First-principles data

Q: What does DFT-r2SCAN give for indium tantalate (InTaO4) (space group C2/m)?
A: The average QTAIM charge of In is 2.03 e, the average QTAIM charge of Ta is 3.01 e and the average QTAIM charge of O is -1.26 e.

Q: What does DFT-r2SCAN give for Sc6FeSb2 (space group P-62m)?
A: The average QTAIM charge of Sc is 1.28 e, the average QTAIM charge of Fe is -3.38 e and the average QTAIM charge of Sb is -2.16 e.

Task: estimate the DFT-r2SCAN result for PdAu2 (space group I4/mmm).
Answer: average QTAIM charge of Pd 0.07 e and average QTAIM charge of Au -0.04 e

Task: estimate the DFT-r2SCAN result for Sc2CrB6 (space group Pbam).
Answer: average QTAIM charge of Sc 1.64 e, average QTAIM charge of Cr 0.88 e and average QTAIM charge of B -0.69 e

Q: What does r2SCAN+rVV10 give for C6H6N4 (space group P21/c)?
A: The average QTAIM charge of C is 0.64 e, the average QTAIM charge of H is 0.24 e and the average QTAIM charge of N is -1.33 e.

Task: estimate the DFT-r2SCAN result for Ta4AlC2S (space group P-6m2).
Answer: average QTAIM charge of Ta 1.39 e, average QTAIM charge of Al -0.18 e, average QTAIM charge of C -2.02 e and average QTAIM charge of S -1.32 e

Task: estimate the r2SCAN+rVV10 result for Y5NiSb2 (space group Pnma).
Answer: average QTAIM charge of Y 1.36 e, average QTAIM charge of Ni -2.65 e and average QTAIM charge of Sb -2.08 e

Task: estimate the r2SCAN+U+rVV10 result for NiTeF2 (space group R-3m).
Answer: average QTAIM charge of Ni 1.48 e, average QTAIM charge of Te 0.02 e and average QTAIM charge of F -0.75 e

Task: estimate the DFT-r2SCAN result for MnV4S8 (space group C2/m).
Answer: average QTAIM charge of Mn 1.29 e, average QTAIM charge of V 1.55 e and average QTAIM charge of S -0.93 e

Task: estimate the DFT-r2SCAN result for Ca3Pd2Ag (space group P4/mmm).
Answer: average QTAIM charge of Ca 1.33 e, average QTAIM charge of Pd -1.44 e and average QTAIM charge of Ag -1.13 e

Task: estimate the DFT-r2SCAN result for Y3Rh2Sn3 (space group P-62m).
Answer: average QTAIM charge of Y 1.64 e, average QTAIM charge of Rh -1.49 e and average QTAIM charge of Sn -0.64 e

Q: What does DFT-r2SCAN give for CrNi3Pt (space group C2/m)?
A: The average QTAIM charge of Cr is 0.87 e, the average QTAIM charge of Ni is 0.02 e and the average QTAIM charge of Pt is -0.91 e.

Q: What does DFT-r2SCAN give for FeGeOS (space group Pca21)?
A: The average QTAIM charge of Fe is 1.17 e, the average QTAIM charge of Ge is 1.19 e, the average QTAIM charge of O is -1.30 e and the average QTAIM charge of S is -1.06 e.

Q: What does DFT-r2SCAN give for La2Co2Sn (space group Cmmm)?
A: The average QTAIM charge of La is 1.33 e, the average QTAIM charge of Co is -0.76 e and the average QTAIM charge of Sn is -1.14 e.

Q: What does r2SCAN+U give for Co2P5O15 (space group P2/c)?
A: The average QTAIM charge of Co is 1.74 e, the average QTAIM charge of P is 3.89 e and the average QTAIM charge of O is -1.53 e.

Task: estimate the DFT-r2SCAN result for La8AgSn2 (space group C2/m).
Answer: average QTAIM charge of La 0.71 e, average QTAIM charge of Ag -1.88 e and average QTAIM charge of Sn -1.91 e